Simulation summary

According to r2SCAN, ZrPd7 (I4/mmm, no. 139) has a bulk modulus B0 of 180 GPa. At the r2SCAN+rVV10 level, Cs3Li2I5 (Imm2, no. 44) shows an a-axis electron effective mass of 0.31 m_e, an electron effective mass along [001] of 0.52 m_e and an electron effective mass me* along the b direction of 0.73 m_e. According to r2SCAN, Er2Al3N5 (Pmn21, no. 31) has a formation energy per atom of -1.63 eV/atom. According to HSE06 with spin–orbit coupling, Bi2AsS2 (C2/m) has a thermopower of the undoped material at 300 K assuming DOS-proportional scattering of 129 μV/K, a thermopower of the undoped material at 600 K assuming DOS-proportional scattering of 79 μV/K and a thermopower of the undoped material at 900 K assuming DOS-proportional scattering of 50 μV/K. At the r2SCAN with spin–orbit coupling level, hole carriers in 1:2 ordered perovskite barium calcium tantalate shows a thermopower at 900 K for a doping level of 1e+18 cm⁻³ of 846 μV/K, a thermopower at 900 K for a doping level of 1e+19 cm⁻³ of 647 μV/K, a thermopower at 900 K for a doping level of 1e+20 cm⁻³ of 449 μV/K and a thermopower at 900 K for a doping level of 1e+21 cm⁻³ of 251 μV/K. According to r2SCAN, CaMg2AsN (P4/mmm) has an EFG tensor eigenvalue Vzz for Ca of -6.85 ×10²¹ V/m², a quadrupole asymmetry parameter for calcium of 0.00, an absolute value of the nuclear quadrupole coupling constant of calcium of 6.76 MHz, a frequency of the uppermost Ca NQR line of 1.45 MHz, an EFG tensor eigenvalue Vzz for Mg of -5.01 ×10²¹ V/m² and a quadrupole asymmetry parameter for magnesium of 0.07. At the r2SCAN level, RhHf3S6 (R-3) shows a free-carrier plasma frequency of 1.46 eV, an rms band velocity at the Fermi level of 2.31 ×10⁵ m/s, a ρλ of 57.9 ×10⁻¹⁶ Ω m², a smallest principal plasma frequency of 1.22 eV, a Drude plasma energy (maximum over directions) of 1.57 eV and a ρλ product along the best axis of 50.3 ×10⁻¹⁶ Ω m². At the r2SCAN level, a (001) slab of LaYTi2O5S2 (P4/nmm, no. 129) shows a surface energy γ of 0.26 J m-2. At the r2SCAN level, La2Y3Pt2 (C2/m) shows a 46 component of the elastic stiffness tensor in Voigt notation of 0.0 GPa. At the HSE06 level, NaRaRhF6 (P312, no. 149) shows a calculated band-gap energy of 4.66 eV. According to r2SCAN+rVV10, ScIn2Se4 (R-3m) has a Re εr at 633 nm wavelength of 4.4 and an imaginary relative permittivity (2nk) at 633 nm of 2.4. At the r2SCAN+rVV10 level, LuMgTiH7 (R-3m, no. 166) shows a crystal density of 5.12 g/cm^3, an atomization energy per atom of 3.25 eV/atom and a total DOS at the Fermi energy of 0.105 per eV per atom. At the r2SCAN level, Rb2UF8 (Imm2, no. 44) shows an energy above hull (E_hull) of 0.0 meV atom⁻¹, an atomization energy per atom of 4.68 eV/atom, a crystal density of 4.72 g/cm^3 and a formation energy per atom including spin-orbit coupling of -3.436 eV/atom. At the r2SCAN level, La2MgO2Se2 (P-4m2) (remark: without LO-TO splitting) shows a highest-frequency Γ mode without LO–TO splitting of 482 cm-1. At the HSE06 level, the C_i defect in amorphous Sc2O3 (⟨…⟩ over sites) (remark: this method failed its lab check; a learned potential made the glass) shows a U_eff (q = +3) of -1.48 eV, a U_eff (q = +2) of 1.49 eV, a U_eff (q = +1) of -0.20 eV, a U_eff (q = 0) of -0.06 eV, a U_eff (q = -1) of 0.28 eV and a U_eff (q = -2) of 0.76 eV. According to r2SCAN, CeThS4 (P4/mmm, no. 123) has an energy above hull (E_hull) of 28 meV atom⁻¹, an atomization energy per atom of 5.79 eV/atom, a crystal density of 5.72 g/cm^3 and a formation energy per atom including spin-orbit coupling of -2.165 eV/atom. At the r2SCAN level, the (211) surface of Ir2NiSi (I4/mcm) shows a work function of 5.03 eV. At the r2SCAN level, Mg2WRh5B2 (P4/mbm, no. 127) shows an interband imaginary permittivity ε″ at 0.5 eV of 47, an interband imaginary permittivity ε″ at 0.75 eV of 32, an interband imaginary permittivity ε″ at 1 eV of 33, an interband imaginary permittivity ε″ at 1.25 eV of 26, an interband imaginary permittivity ε″ at 1.5 eV of 19 and an interband imaginary permittivity ε″ at 2 eV of 15. At the r2SCAN level, Ba4SeTe3 (Cmmm, no. 65) shows a d_max from Te to its first coordination shell of 3.553 Å. According to r2SCAN, Hg2PaF6 (P-31m, no. 162) has a density of states at the Fermi level with spin-orbit coupling of 0.07 per eV per atom. At the r2SCAN+rVV10 level, Tl3InBr4 (I4/mmm, no. 139) shows an energy above hull (E_hull) of 44 meV atom⁻¹, an atomization energy per atom of 2.81 eV/atom, a crystal density of 6.08 g/cm^3 and a formation energy per atom including spin-orbit coupling of -0.792 eV/atom. According to PET-OMat-S (machine-learned potential), ScTiRh2 (P4/mmm, no. 123) has a V/N of 16.0 Å³ per atom. At the r2SCAN level, Hf2MnRh (P4/mmm, no. 123) shows a rigidity modulus of 86.8 GPa, a Young modulus of 225 GPa, a Poisson's ratio ν of 0.30, a crystal density of 13.1 g/cm^3, a K of 186 GPa and a universal anisotropy index A^U of 0.22. According to strained cells' stresses (r2SCAN+rVV10), digold sulfide (Au2S) (Pn-3m, no. 224) (temperature: 600, bands: hse06, carriers: holes, doping: 19) has a longitudinal elastic modulus (AMSET input) of 87 GPa.